Computed values

- IrO2H5Cl6 in C2/c: r²SCAN+rVV10 spin-orbit-corrected cohesive energy E_coh 3.12 eV atom⁻¹